Calculated properties

## Ga3Bi [P63/mmc], Sb substituting for Bi, 1 in 6
PBEsol results
remark: doubtful
ΔE_sub: -0.08 eV

## rhombohedral Ag2 Au1 F1 [R3m]
r2SCAN results
lightness in the CIE L*a*b* color space: 77
a* value: 19
color parameter b*: 21
chroma (C*ab): 29

## tetragonal Mg4 O5 V1 [I4/m]
HSE06 results
remark: not the ground state
highest spin magnetic moment among all atomic sites: 2.376 μB

## rhombohedral Rh1 Ru2 Zr4 [R-3m], 99Ru Mössbauer spectrum
r2SCAN results
chemical isomer shift of Ru relative to ruthenium metal: 0.27 mm/s
eQV_zz(Ru): -0.04 mm/s
Vzz at the Ru nucleus: -0.58 ×10²¹ V/m²
ηQ(Ru): 0.00

## hexagonal Ba6 O17 Sc2 Ti4 [P6_3/mmc]
r2SCAN+SOC results
energy separation of the spin-split valence bands: 0.00 meV
valence-band spin-splitting strength αv: 0.00 eV Å
spin-splitting energy ΔE (CB): 0.00 meV
conduction band spin splitting parameter αc: 0.00 eV Å

## Mg2NiRuSb2 [Ibam]
r2SCAN results
Vzz at the Sb nucleus: -14.9 ×10²¹ V/m²
ηQ(Sb): 0.11
absolute value of eQV_zz/h at the antimony nucleus: 195 MHz
highest NQR transition frequency for Sb: 58.4 MHz

## tetragonal Fe4 Ge6 Ni2 Y3 [I4/mmm]
PBEsol results
cell volume per atom: 15.6 Å³ per atom

## ScAlTeO6 [P-31c], Mg on Al's site
r2SCAN with HSE06 band edges results
remark: further charges may be stable
(0/−) acceptor level above the valence band: 1.21 eV
(0/−) acceptor level below the conduction band: 4.09 eV

## monoclinic B1 N6 P3 [P2_1/c], T/K = 300
r2SCAN results
force from third-order IFCs as % of that from second-order IFCs at classical thermal displacements: 10
four-phonon percentage of the total scattering rate of heat-carrying phonons: 2
Wigner coherence term as a percentage of total κL: 1

## tetragonal Hf1 Rh2 Sc1 [P4/mmm]
r2SCAN results
⟨V_Bader⟩(Sc): 10.4 Å^3
⟨V_Bader⟩(Hf): 12.9 Å^3
⟨V_Bader⟩(Rh): 22.3 Å^3

## CsLuW2O8 [P2/c]
r2SCAN results
average Cs vibrational frequency ωav: 61 cm-1
average Lu vibrational frequency ωav: 132 cm-1
average W vibrational frequency ωav: 194 cm-1
average O vibrational frequency ωav: 465 cm-1

## tetragonal Ag5 O4 Sb1 Se1 [P4/nmm]
HSE06 results
calculated minimum direct energy gap: 1.173 eV

## orthorhombic In1 N7 P4 [Pmn2_1], electrons
r2SCAN+SOC results
thermoelectric power (TEP) at 600 K with doping of 1e+18 per cubic centimetre: -711 uV/K
thermoelectric power (TEP) at 600 K with doping of 1e+19 per cubic centimetre: -514 uV/K
thermoelectric power (TEP) at 600 K with doping of 1e+20 per cubic centimetre: -322 uV/K
thermoelectric power (TEP) at 600 K with doping of 1e+21 per cubic centimetre: -147 uV/K

## rhombohedral F12 Hg1 Mg3 Rb2 [R-3m]
r2SCAN results
E_above_hull: 62 meV per atom
E_coh per atom: 3.84 eV/atom
D_calc: 3.97 g/cm3
formation energy E_f calculated with spin–orbit coupling (SOC): -2.867 eV/atom

## trigonal Hg1 Mg1 Se2 [P3m1], V_Hg^0 defect, Hg-rich conditions
r2SCAN+rVV10 results
ΔM_tot: 0.0 μB

## tetragonal Ga1 N4 P1 Ti1 [I-4]
r2SCAN results
D_calc: 4.08 g/cm3
energy relative to competing phases: 108 meV per atom
E_coh per atom: 5.16 eV/atom

## ZrCuAl [P-62m]
OFR2 results
enthalpy of formation: -0.46 eV/atom

## monoclinic Ag3 La4 Ru2 [C2/c]
r2SCAN results
density of states at the Fermi level: 0.78 per eV per atom

## monoclinic Al1 Ga3 N4 [Cm]
r2SCAN results
remark: signs depend on the cell's orientation
r11^el: -0.01 pm/V
r51^el: -0.25 pm/V
r21^el: 0.14 pm/V
r13^el: -0.25 pm/V
r33^el: 0.14 pm/V

## CaCuScTe3 [Pnma]
r2SCAN+rVV10 results
Vzz at the Ca nucleus: 1.38 ×10²¹ V/m²
ηQ(Ca): 0.78
absolute value of eQV_zz/h at the calcium nucleus: 1.36 MHz
highest NQR transition frequency for Ca: 0.273 MHz
Vzz at the Cu nucleus: 0.72 ×10²¹ V/m²
ηQ(Cu): 0.51

## perovskite-type HoRh3B
r2SCAN results
Ho 5d PDOS at EF (states/eV/Ho atom): 0.057
Rh 4d PDOS at EF (states/eV/Rh atom): 0.96
B 2p PDOS at EF (states/eV/B atom): 0.022

## rhombohedral Rb1 S2 Sc1 [R-3m]
r2SCAN results
conduction-band Fröhlich electron–phonon coupling constant: 1.93
electron polaron binding energy: 79 meV
polaron-renormalized electron effective mass: 1.1 m_e
αh: 1.94
binding energy of the hole polaron: 78 meV
polaronic hole mass: 1.1 m_e

## Ca6Zn5Ge [Cmmm]
r2SCAN results
real part of the dielectric function at 633 nm: -6.7
imaginary part of the dielectric constant at a wavelength of 633 nm: 9.8

## SnWO4 [Cmmm]
r2SCAN results
E_above_hull: 181 meV per atom
E_coh per atom: 5.61 eV/atom
D_calc: 8.63 g/cm3
formation energy E_f calculated with spin–orbit coupling (SOC): -1.832 eV/atom
expt.: SnWO4 (phase not stated): formation enthalpy -1163 kJ/mol (298 K)

## rhombohedral Co2 Ga1 Pt1 Sc4 [R-3m]
r2SCAN results
mean density of states in a window of roughly ±0.2 eV centred on EF: 0.379 states/eV per atom
spin polarization near the Fermi level: 14.09 %
G_VRH: 64.00 GPa
Hill-averaged Young's modulus: 160.2 GPa
elastic stiffness coefficient c11: 199.1 GPa
elastic stiffness coefficient c12: 67.02 GPa

## InSe(0001) (P-6m2) deposited on K2PdCl6(111)
r2SCAN+rVV10 with HSE06 band edges results
valence band offset ΔEv (positive if lower in the substrate): 1.89 eV
conduction band offset ΔEc (positive if lower in the substrate): 0.86 eV

## orthorhombic Al1 Hf1 Nb1 [Imma]
r2SCAN results
ε2 at 0.5 eV excluding the intraband (Drude) term: 74
ε2 at 0.75 eV excluding the intraband (Drude) term: 52
ε2 at 1 eV excluding the intraband (Drude) term: 39
ε2 at 1.25 eV excluding the intraband (Drude) term: 31
ε2 at 1.5 eV excluding the intraband (Drude) term: 28
ε2 at 2 eV excluding the intraband (Drude) term: 23

## Fe2SiO4 [Pnma], at 600 K
r2SCAN+U results
lattice component of thermal conductivity (κl): 2.3 W m⁻¹ K⁻¹
isotopically pure lattice thermal conductivity: 2.3 W m⁻¹ K⁻¹
lattice contribution to the thermal conductivity with 100 nm grains: 2.2 W m⁻¹ K⁻¹
phonon thermal diffusivity: 0.69 mm²/s
constant-volume heat capacity: 3.38 MJ/(m³ K)
heat-capacity-weighted anharmonic linewidth (% of frequency): 6.7

## tetragonal scheelite LuNbO4, V_Lu defect
r2SCAN with HSE06 band edges results
remark: further charges may be stable
(−/3−) transition level above the valence band: 1.27 eV
(−/3−) transition level below the conduction band: 4.08 eV

## orthorhombic Al1 Ga2 Ni1 Ru2 Ti3 [Amm2]
BEEF-vdW results
calculated bandgap: 0.00 eV

## rhombohedral Cu4 S16 Zr7 [R3m], F_S defect, 9b (0.17 0.83 0.26), allowed μi giving the lowest defect E_form
r2SCAN with HSE06 band edges results
formation energy in the +1 charge state with the Fermi level at the valence band maximum: -0.48 eV
formation energy in the 0 charge state with the Fermi level at the valence band maximum: 0.60 eV

## tetragonal Ba2 Cu1 Ge3 Pd4 [P-4m2]
r2SCAN results
lightness in the CIE L*a*b* color space: 77
a* value: -1
color parameter b*: 15
chroma (C*ab): 15